Calculated properties

Q: What does r2SCAN+rVV10 give for monoclinic As₂PdSn₄ (space group C2/m, No. 12)?
A: The energy above hull is 70 meV/atom, the cohesive energy is 3.63 eV/atom, the states at Fermi level is 0.24 per eV per atom, the unenhanced Sommerfeld coefficient is 3.99 mJ/(mol K²), the density is 6.90 g/cm³ and the formation energy with spin-orbit coupling is -0.138 eV/atom.

Q: What does r2SCAN+U give for monoclinic Fe₂La₃O₁₀ (space group C2/m, No. 12)?
A: The energy above hull is 134 meV/atom, the states at Fermi level is 0.22 per eV per atom, the unenhanced Sommerfeld coefficient is 7.8 mJ/(mol K²) and the density is 5.94 g/cm³.